Computed values

r2SCAN predicts that AcCrPuO6 (P-31c) has a calculated Eg (direct) of 0.54 eV.
r2SCAN predicts that LaAu8Al2 (P-1) has a DOS(EF) of 0.31 per eV per atom.
r2SCAN gives Fe4Rh5Pt (P4/mmm) a λ_dip (reflectance) of 540 nm and a reflectance at the local minimum of the reflection spectrum of 58 %.
r2SCAN+rVV10 predicts that RbNpCl5 (C2/c) has a valence-band separation Ev1 − Ev2 within the VBM spin channel of 0.21 eV.
r2SCAN predicts that Cu2MnTi3Se8 (R-3m) has a calculated energy gap of 0.00 eV.
r2SCAN shifted to the HSE06 gap gives Sr3(BO3)2 (R-3c) an ordinary index no at 589 nm (E ⊥ c) of 1.74 and a c-axis refractive index at 589 nm of 1.65.
r2SCAN gives Bi2O2Te (I4/mmm) a B0 of 80 GPa.
r2SCAN predicts that Sr3Pd4Sn4 (C2/m) has an interband contribution to ε2 at 0.5 eV of 52, an interband contribution to ε2 at 0.75 eV of 36, an interband contribution to ε2 at 1 eV of 30, an interband contribution to ε2 at 1.25 eV of 23, an interband contribution to ε2 at 1.5 eV of 17 and an interband contribution to ε2 at 2 eV of 8.3.